DFT results

According to PBEsol+DMFT, Be₅Fe [F4̄3m, cubic] (uniaxially strained by -1.5% along [001]) has an electronic heat capacity coefficient γ of 25.566 mJ/(mol K²).
According to PBEsol+DMFT, Hf₂Ni₂Ga [P4/mbm, tetragonal] has an electronic heat capacity coefficient γ of 8.210 mJ/(mol K²).